First-principles data

crystal	space group	case	method	volume [A^3/atom]
stannite Cu2MnSnS4	I-42m	+1% biaxial strain in the (110) plane	PET-OMat-S (machine-learned potential)	21